Computed values

| Formula | Space group | System | Theory | Remark | Result |
|---|---|---|---|---|---|
| NiPtSn₈ | C222, #21 | - | PBEsol+DMFT | - | Sommerfeld constant 8.42 mJ/(mol K²) |
| amorphous In42Zn35Ga23 oxide | - | - | r²SCAN+rVV10 | a learned potential made the glass | phonon entropy at room temperature 2.67 k_B per atom; zero-point energy per atom 61.3 meV/atom |
| Cu₂MoO₅ | C2/m, #12 | - | a learned potential, harmonic, on a structure that the potential relaxed and DFT didn't | - | edge ratio ν_high/ν_low of the lowest-lying vibrational band gap predicted by an ML potential (1 for a gapless spectrum) 1.16; zero-point energy from a machine-learned potential 67.4 meV/atom; vibrational entropy at 298 K by a learned potential 176.8 J/(mol K) |
| Tl₂SnCl₆ | Fm-3m, #225 | - | r²SCAN+rVV10 | - | heat capacity at constant volume (50 K) 108.9 J/(mol K); heat capacity at constant volume (100 K) 162.0 J/(mol K); heat capacity at constant volume (200 K) 201.6 J/(mol K); heat capacity at constant volume (298 K) 213.3 J/(mol K); heat capacity at constant volume (600 K) 221.4 J/(mol K); heat capacity at constant volume (1000 K) 223.2 J/(mol K) |
| Ba₃InGa₃ | C2/m, #12 | - | r2SCAN | - | E above hull 54 meV/atom; E_coh 2.93 eV/atom; electronic density of states at the Fermi level N(E_F) 0.58 per eV per atom; Sommerfeld constant without mass enhancement 9.52 mJ/(mol K²); crystal density 5.35 g/cm3 |
| HfFeAs | P4/nmm | - | r2SCAN | - | E above hull 86 meV/atom; E_coh 5.31 eV/atom; electronic density of states at the Fermi level N(E_F) 0.31 per eV per atom; Sommerfeld constant without mass enhancement 2.19 mJ/(mol K²); crystal density 10.89 g/cm3; E_form (SOC) -0.681 eV/atom |
| CaTbScO₄ | Pnma, #62 | - | r²SCAN, harmonic | - | ω_upper/ω_lower of the lowest phonon gap (r2SCAN, 1 if none) 1; r2SCAN-calculated energy of zero-point motion 60.8 meV/atom; r²SCAN-calculated S_vib at 298 K 135.1 J/(mol K) |
| Y₂CrZnC | P4/mmm, #123 | - | r2SCAN | - | E above hull 18 meV/atom; E_coh 4.50 eV/atom; electronic density of states at the Fermi level N(E_F) 0.31 per eV per atom; Sommerfeld constant without mass enhancement 3.60 mJ/(mol K²); crystal density 5.27 g/cm3 |
| ordered ZrSn₀.₁₂₅Si₀.₈₇₅ | P-1, #2 | - | r²SCAN, quasi-harmonic to first order, at constant pressure, with the electrons' part, if any | - | heat capacity at constant pressure at room temperature (r2SCAN) 45.4 J/(mol K) |
| CuPdZr₂F₁₁ | C2/m, #12 | - | r2SCAN | - | E above hull 99 meV/atom; E_coh 5.04 eV/atom; electronic density of states at the Fermi level N(E_F) 0.44 per eV per atom; Sommerfeld constant without mass enhancement 15.6 mJ/(mol K²); crystal density 4.22 g/cm3 |
| Ag2CrTe4 | Imma | - | r²SCAN+rVV10 | - | E above hull 80 meV/atom; E_coh 3.00 eV/atom; electronic density of states at the Fermi level N(E_F) 0.52 per eV per atom; Sommerfeld constant without mass enhancement 8.61 mJ/(mol K²); crystal density 6.72 g/cm3; E_form (SOC) -0.131 eV/atom |
| VSiGe | P3112 | - | PBEsol+DMFT | - | Sommerfeld constant 7.122 mJ/(mol K²) |
| YbMgTl₂ | Fm-3m, #225 | - | r2SCAN | - | E above hull 0.0 meV/atom; E_coh 2.33 eV/atom; electronic density of states at the Fermi level N(E_F) 0.29 per eV per atom; Sommerfeld constant without mass enhancement 2.72 mJ/(mol K²); crystal density 10 g/cm3; E_form (SOC) -0.391 eV/atom |
| Mg₅Ag₄Au | P4/mmm, #123 | - | r2SCAN | - | E above hull 6 meV/atom; E_coh 2.64 eV/atom; electronic density of states at the Fermi level N(E_F) 0.26 per eV per atom; Sommerfeld constant without mass enhancement 6.2 mJ/(mol K²); crystal density 6.96 g/cm3; E_form (SOC) -0.297 eV/atom |
| ordered ZnGe₀.₅Si₀.₅N₂ | I-42m, #121 | - | r2SCAN | - | entropy of lattice vibrations at 50 K 2.4 J/(mol K); entropy of lattice vibrations at 100 K 12.4 J/(mol K); entropy of lattice vibrations at 200 K 36.8 J/(mol K); entropy of lattice vibrations at 298 K 59.6 J/(mol K); entropy of lattice vibrations at 600 K 114.8 J/(mol K); entropy of lattice vibrations at 1000 K 162.0 J/(mol K) |
| CoPt2Ni | Pmm2 | (110) surface, 4.3 Å film | PBEsol+DMFT | - | Sommerfeld constant 108.28 mJ/(mol K²) |